Computed values

- chalcopyrite CuGaTe2, temperature: 300: DFT-PBEsol lattice thermal conductivity in its best direction at 300 K by the Boltzmann equation in PBEsol 12.95 W/(m K), mean lattice thermal conductivity with one isotope of each element at 300 K by the Boltzmann equation in PBEsol 13.22 W/(m K), share of the heat-carrying phonons' scattering that is by four-phonon collisions at 300 K by the Boltzmann equation in PBEsol 17.0 %, free path beyond which half of the heat is carried at 300 K by the Boltzmann equation in PBEsol 188.3 nm, lattice thermal conductivity along a at 300 K by the Boltzmann equation in PBEsol 12.95 W/(m K), lattice thermal conductivity along b at 300 K by the Boltzmann equation in PBEsol 12.95 W/(m K); vs experiment: thermal conductivity 0.064 W/(cm K) (chalcopyrite)